First-principles data

CrFe2GaN (C2/m) / r²SCAN / energy above the convex hull: 257 meV atom⁻¹ / energy of cohesion: 4.25 eV atom⁻¹ / DOS at EF: 0.41 per eV per atom / Sommerfeld parameter γ from the bare DOS at EF: 4.80 mJ/(mol K²) / ρ: 7.08 g/cm^3
W3O7F (Cmmm) / r2SCAN+U / energy above the convex hull: 11 meV atom⁻¹ / DOS at EF: 0.11 per eV per atom / Sommerfeld parameter γ from the bare DOS at EF: 2.9 mJ/(mol K²) / ρ: 8.79 g/cm^3 / N(EF) including spin-orbit coupling: 0.11 per eV per atom
Y8NiAl3 (P63mc) / r²SCAN / energy above the convex hull: 0.0 meV atom⁻¹ / energy of cohesion: 4.37 eV atom⁻¹ / DOS at EF: 0.63 per eV per atom / Sommerfeld parameter γ from the bare DOS at EF: 17.8 mJ/(mol K²) / ρ: 4.51 g/cm^3
Hf4Al3 (P6/mmm) / a learned potential, quasi-harmonic to first order, at constant pressure, without any electrons' part, on a structure that the potential relaxed and DFT didn't / constant-pressure heat capacity at 300 K from a machine-learning potential: 163.8 J/(mol K)